{"formula": "Al2S2Se", "sg": "C2/m", "case": "isolated sheet, 4L", "xc": "rVV10", "calculated smallest direct gap [eV]": 2.278}
{"formula": "WSTe", "sg": "R3m", "case": "-1.5% biaxial (0001) strain at constant perpendicular cell length", "xc": "HSE06+D3(BJ)", "calculated smallest direct gap [eV]": 2.013}
{"formula": "Na2ScInCl6", "sg": "R3", "xc": "HSE", "calculated smallest direct gap [eV]": 4.022}
{"formula": "MgHgS2", "sg": "P3m1", "xc": "MS2", "calculated smallest direct gap [eV]": 0.840}
{"formula": "Na2UO4", "sg": "Cmmm", "xc": "HSE", "calculated smallest direct gap [eV]": 4.068}
{"formula": "Ga2AlBN4", "sg": "P-42m", "xc": "evGW@r2SCAN", "calculated smallest direct gap [eV]": 4.828}
{"formula": "BiInSb2S6", "sg": "Cm", "case": "at a pressure of 2 GPa", "xc": "PBEsol+D3(BJ)", "calculated smallest direct gap [eV]": 0.858}
{"formula": "SrMgO2", "sg": "P4/nmm", "case": "on the lattice of BaMgO2", "xc": "vdW-DF3-opt1", "calculated smallest direct gap [eV]": 2.821}
{"formula": "In4AlP2Sb3", "sg": "C2", "case": "+3.6% shear, axes [001] and [010]", "xc": "HSE", "calculated smallest direct gap [eV]": 0.885, "hole mass (harmonic mean over directions) [m_e]": 0.139}
{"formula": "Rb3TaSeTe3", "sg": "R3m", "xc": "HSE", "calculated smallest direct gap [eV]": 2.227, "hole mass (harmonic mean over directions) [m_e]": 0.894}
{"formula": "Rb3Br2Cl", "sg": "Cmcm", "case": "keeping the Cs3Br2Cl lattice", "xc": "HSE", "calculated smallest direct gap [eV]": 5.147}
{"formula": "Sc2TiO5", "sg": "Cmcm", "case": "(001) surface, 10.0 Å film", "xc": "HSE03", "calculated smallest direct gap [eV]": 5.195}
{"formula": "BaGa2B2O7", "sg": "R32", "xc": "LAK", "calculated smallest direct gap [eV]": 4.378}
{"formula": "C4H4GaI3N2", "sg": "P-1", "xc": "HSE06+D3(BJ)", "calculated smallest direct gap [eV]": 3.361}
{"formula": "AsS", "sg": "C2/c", "case": "at a pressure of 4.5 GPa", "xc": "GW (G0W0@r2SCAN)", "calculated smallest direct gap [eV]": 1.735}
{"formula": "Sb2ScAlO6", "sg": "R3m", "case": "+1.5% shear, axes [1-100] and [0001]", "xc": "r2SCAN+SOC", "calculated smallest direct gap [eV]": 3.743}
{"formula": "Hg3Zn2Te5", "sg": "I-4m2", "case": "(100) surface, 8.9 Å film", "xc": "HSE", "calculated smallest direct gap [eV]": 1.565}
{"formula": "MgPbSSe", "sg": "P-6m2", "case": "-0.8% biaxial strain in the (0001) plane", "xc": "GW (G0W0@PBE)", "calculated smallest direct gap [eV]": 1.491}
{"formula": "TlBiS2", "sg": "R3m", "xc": "BEEF-vdW", "calculated smallest direct gap [eV]": 0.885, "experimental value": "TlBiS2 (R-3m): band gap 0.4 eV"}
{"formula": "C12H10Cl2HgN2O4", "sg": "P-1", "case": "at a pressure of 2 GPa", "xc": "DFT-LDA", "calculated smallest direct gap [eV]": 1.682}
{"formula": "ordered Mg0.5Zn0.5Se", "sg": "P3m1", "xc": "r²SCAN", "calculated smallest direct gap [eV]": 2.242}
{"formula": "ordered Si0.5Ge0.125Sn0.375", "sg": "P2", "case": "uniaxially strained by +2.4% along [001], zero transverse strain", "xc": "HSE", "remark": "doubtful", "calculated smallest direct gap [eV]": 0.219}
{"formula": "NaAcSbH", "sg": "P-6m2", "case": "uniaxial strain ∥ [0001]: +2%", "xc": "r²SCAN", "calculated smallest direct gap [eV]": 1.320}
{"formula": "PbSnSTe", "sg": "P2_1/m", "xc": "r²SCAN", "calculated smallest direct gap [eV]": 0.743}
{"formula": "MgLi2SnTe4", "sg": "I-4", "case": "at a pressure of 2 GPa", "xc": "WC", "calculated smallest direct gap [eV]": 1.269}
{"formula": "Sn2AlNbO6", "sg": "Pmm2", "case": "keeping the Pb2AlNbO6 lattice", "xc": "GGA-PBEsol", "calculated smallest direct gap [eV]": 1.410}
{"formula": "Cs2SrH4", "sg": "I4/mmm", "case": "keeping the Cs2CaH4 lattice", "xc": "DD-r2SCANH", "calculated smallest direct gap [eV]": 5.218}
{"formula": "CaYAuSn", "sg": "F-43m", "case": "(110) surface, 5.2 Å film", "xc": "HSE", "calculated smallest direct gap [eV]": 0.721}
{"formula": "AgSc2AsSe2", "sg": "I-4m2", "xc": "PBE0", "calculated smallest direct gap [eV]": 3.122}
{"formula": "MgHg6Te7", "sg": "R3m", "case": "-0.8% uniaxial strain along [0001]", "xc": "HISS", "calculated smallest direct gap [eV]": 0.511, "energy relative to the unstrained cell [meV/atom]": 0.420, "uniaxial stress, positive in tension [GPa]": -0.483}
{"formula": "SiBi4Te7", "sg": "P-3m1", "case": "(0001) biaxial strain, ε = +1.5%", "xc": "LC-ωPBE", "calculated smallest direct gap [eV]": 4.662}
{"formula": "Ba3ZrTi2O9", "sg": "Pmm2", "case": "at a pressure of 3 GPa", "xc": "HSE", "calculated smallest direct gap [eV]": 3.964}